C6H6O7 (space group P212121), at 2 GPa by r²SCAN+rVV10 (remark: doubtful) -> mean electron effective mass 4.70 electron masses
Ca2 F1 N1 (space group Fd-3m) by r2SCAN -> mean electron effective mass 0.51 electron masses
HgBiOS (space group C2) by r2SCAN -> mean electron effective mass 0.37 electron masses
C1 O1 Se1 (space group R3m) by HSE06+D3 -> mean electron effective mass 1.39 electron masses